Simulation summary

| Crystal | Space group | Case | Method | Remark | Result |
|---|---|---|---|---|---|
| hexagonal zinc telluride | #186 | indium-for-zinc substitution (In_Zn), on the 2b lattice site, (x, y, z) = (1/3, 2/3, 0.75) | r²SCAN+rVV10 with HSE06 band edges | - | (+/-) CTL above the VBM 1.73 eV; (+/-) CTL below the CBM 0.60 eV |
| NaGaO2 | Pna21 | Yb on Na's site | r²SCAN with HSE06 band edges | further charges may be stable | (2+/+) CTL above the VBM 2.49 eV; (2+/+) CTL below the CBM 2.17 eV |
| orthorhombic barium strontium oxide BaSr2O3 | #71 | lanthanum-for-barium substitution (La_Ba) | r²SCAN with HSE06 band edges | further charges may be stable | (+/0) CTL above the VBM 3.92 eV; (+/0) CTL below the CBM 0.01 eV |
| monoclinic lanthanum orthoantimonate | #14 | fluorine-for-oxygen substitution (F_O), Wyck. 4e, frac. coords [0.09, 0.12, 0.33] | r²SCAN with HSE06 band edges | - | (+/-) CTL above the VBM 3.58 eV; (+/-) CTL below the CBM 1.38 eV |
| monoclinic ZrO2 | P21/c | Ge on Zr's site next to a vacancy of Zr | PBE0 | Ge_Zr–v_Zr(-4) may not be converged; Ge_Zr–v_Zr(-6) may not be converged | (4-/6-) CTL above the VBM 4.74 eV |
| tetragonal Ag2BeSiSe4 | #82 | aluminum-for-beryllium substitution (Al_Be) | hybrid DFT (HSE06) | - | (+/0) CTL above the VBM 2.41 eV; (+/0) CTL below the CBM 0.03 eV |
| orthorhombic Cd4Te3S | #31 | indium-for-cadmium substitution (In_Cd), Wyckoff position 2a (0, 0.83, 0.46) | hybrid DFT (HSE06) | - | (+/0) CTL above the VBM 1.62 eV; (+/0) CTL below the CBM 0.02 eV |
| BaSn2O3 | C2/c | O vacancy, site 4e at 0 0.63 0.25 | r²SCAN with HSE06 band edges | further charges may be stable | (2+/+) CTL above the VBM 0.18 eV; (2+/+) CTL below the CBM 1.54 eV; (+/0) CTL above the VBM 0.57 eV; (+/0) CTL below the CBM 1.16 eV |